First-principles data

Q: What does vdW-DF3-opt2 give for tetragonal Mg2Si in P4/nmm, tetragonal?
A: The cell volume V is 119.5 Å³ and the number of formula units Z is 2.